Computed values

[r2SCAN] intermetallic Mn5Ir [Cmmm, No. 65]: interband ε2 (0.5 eV) = 29, interband ε2 (0.75 eV) = 26, interband ε2 (1 eV) = 26, interband ε2 (1.25 eV) = 28, interband ε2 (1.5 eV) = 27, interband ε2 (2 eV) = 27
[r2SCAN] YRh2 [Fd-3m]: interband ε2 (3 eV) = 15, interband ε2 (5 eV) = 8.2
[r2SCAN] Y6PtP2Se3 [C2/m]: interband ε2 (0.5 eV) = 48, interband ε2 (0.75 eV) = 27, interband ε2 (1 eV) = 16, interband ε2 (1.25 eV) = 9.6, interband ε2 (1.5 eV) = 5.9, interband ε2 (2 eV) = 4.3
[r2SCAN] MoRuSi [Pnma]: interband ε2 (3 eV) = 19, interband ε2 (5 eV) = 10
[r2SCAN] hafnium ruthenium gallium silicide Hf2Ru5GaSi2 [P4/mbm, No. 127]: interband ε2 (3 eV) = 20, interband ε2 (5 eV) = 12
[r2SCAN] intermetallic Sr3Au4Zn4 [Immm, No. 71]: interband ε2 (3 eV) = 5.0, interband ε2 (5 eV) = 4.5
[r2SCAN] intermetallic Sr2Ag3InAl4 [P-4m2, No. 115]: interband ε2 (3 eV) = 11, interband ε2 (5 eV) = 4.1
[r2SCAN] La2Ni4AgSi3 [P-4m2]: interband ε2 (0.5 eV) = 74, interband ε2 (0.75 eV) = 34, interband ε2 (1 eV) = 23, interband ε2 (1.25 eV) = 19, interband ε2 (1.5 eV) = 16, interband ε2 (2 eV) = 17
[r2SCAN] scandium zinc aluminum germanide Sc3ZnAl3Ge2 [P-62m, No. 189]: interband ε2 (3 eV) = 17, interband ε2 (5 eV) = 9.4
[r2SCAN] intermetallic LaRh2In [P63/mmc, No. 194]: interband ε2 (3 eV) = 11, interband ε2 (5 eV) = 7.1
[r2SCAN] iridium zinc boride Ir2ZnB [Cmcm, No. 63]: interband ε2 (3 eV) = 13, interband ε2 (5 eV) = 8.9
[r2SCAN] intermetallic MnRhGa [P63/mmc, No. 194]: interband ε2 (3 eV) = 10, interband ε2 (5 eV) = 8.1
[r2SCAN] titanium molybdenum boride TiMoB2 [Pmc21, No. 26]: interband ε2 (0.5 eV) = 49, interband ε2 (0.75 eV) = 52, interband ε2 (1 eV) = 44, interband ε2 (1.25 eV) = 32, interband ε2 (1.5 eV) = 30, interband ε2 (2 eV) = 24
[r2SCAN] intermetallic CuZn [Pnma, No. 62]: interband ε2 (0.5 eV) = 17, interband ε2 (0.75 eV) = 39, interband ε2 (1 eV) = 26, interband ε2 (1.25 eV) = 14, interband ε2 (1.5 eV) = 7.5, interband ε2 (2 eV) = 3.7
[r2SCAN] palladium platinum telluride Pd4Pt4Te [I4/mmm, No. 139]: interband ε2 (3 eV) = 12, interband ε2 (5 eV) = 5.1
[r2SCAN] bismuth scandium sulfide BiSc6S4 [Cmcm, No. 63]: interband ε2 (3 eV) = 4.4, interband ε2 (5 eV) = 6.5
[r2SCAN] gold scandium selenide AuSc5Se4 [I4/m, No. 87]: interband ε2 (0.5 eV) = 50, interband ε2 (0.75 eV) = 40, interband ε2 (1 eV) = 31, interband ε2 (1.25 eV) = 20, interband ε2 (1.5 eV) = 17, interband ε2 (2 eV) = 10
[r2SCAN] samarium palladium antimonide SmPdSb2 [P4/nmm, No. 129]: interband ε2 (0.5 eV) = 97, interband ε2 (0.75 eV) = 47, interband ε2 (1 eV) = 35, interband ε2 (1.25 eV) = 25, interband ε2 (1.5 eV) = 15, interband ε2 (2 eV) = 9.4
[r2SCAN] MnP-type PdSi: interband ε2 (0.5 eV) = 35, interband ε2 (0.75 eV) = 19, interband ε2 (1 eV) = 16, interband ε2 (1.25 eV) = 12, interband ε2 (1.5 eV) = 12, interband ε2 (2 eV) = 18
[r2SCAN] intermetallic TiFeZn4 [F-43m, No. 216]: interband ε2 (3 eV) = 10, interband ε2 (5 eV) = 15
[r2SCAN+rVV10] plutonium bromide PuBr2 [P-3m1, No. 164]: interband ε2 (0.5 eV) = 13, interband ε2 (0.75 eV) = 31, interband ε2 (1 eV) = 9.2, interband ε2 (1.25 eV) = 5.0, interband ε2 (1.5 eV) = 3.4, interband ε2 (2 eV) = 1.7
[r2SCAN+U+rVV10] rubidium sodium manganese bromide Rb2NaMnBr6 [Fm-3m, No. 225]: interband ε2 (3 eV) = 1.1, interband ε2 (5 eV) = 0.95
[r2SCAN] intermetallic La2Ir4AlSn3 [P-4m2, No. 115]: interband ε2 (3 eV) = 12, interband ε2 (5 eV) = 7.8
[r2SCAN] intermetallic Ca3Pt2Zn9 [Immm, No. 71]: interband ε2 (3 eV) = 7.2, interband ε2 (5 eV) = 4.7
[r2SCAN] intermetallic CaCu2Zn2 [I4/mmm, No. 139]: interband ε2 (0.5 eV) = 132, interband ε2 (0.75 eV) = 43, interband ε2 (1 eV) = 26, interband ε2 (1.25 eV) = 19, interband ε2 (1.5 eV) = 17, interband ε2 (2 eV) = 7.7
[r2SCAN+rVV10] intermetallic Ca8NiCu2 [C2/m, No. 12]: interband ε2 (0.5 eV) = 88, interband ε2 (0.75 eV) = 50, interband ε2 (1 eV) = 28, interband ε2 (1.25 eV) = 18, interband ε2 (1.5 eV) = 11, interband ε2 (2 eV) = 6.4
[r2SCAN] intermetallic MgTiAuZn [F-43m, No. 216]: interband ε2 (0.5 eV) = 17, interband ε2 (0.75 eV) = 43, interband ε2 (1 eV) = 42, interband ε2 (1.25 eV) = 25, interband ε2 (1.5 eV) = 19, interband ε2 (2 eV) = 15
[r2SCAN] intermetallic YMg11Pt [C2/m, No. 12]: interband ε2 (0.5 eV) = 104, interband ε2 (0.75 eV) = 64, interband ε2 (1 eV) = 42, interband ε2 (1.25 eV) = 30, interband ε2 (1.5 eV) = 27, interband ε2 (2 eV) = 18
[r2SCAN] Zr6AuC4 [Cmcm]: interband ε2 (3 eV) = 11, interband ε2 (5 eV) = 9.3
[r2SCAN] zirconium platinum antimonide ZrPtSb [Pnma, No. 62]: interband ε2 (0.5 eV) = 37, interband ε2 (0.75 eV) = 28, interband ε2 (1 eV) = 22, interband ε2 (1.25 eV) = 22, interband ε2 (1.5 eV) = 24, interband ε2 (2 eV) = 20
[r2SCAN] SrMg3Zn2 [P6/mmm]: interband ε2 (0.5 eV) = 89, interband ε2 (0.75 eV) = 47, interband ε2 (1 eV) = 44, interband ε2 (1.25 eV) = 33, interband ε2 (1.5 eV) = 23, interband ε2 (2 eV) = 10
[r2SCAN] Ni8As [I4/mmm]: interband ε2 (3 eV) = 10, interband ε2 (5 eV) = 6.8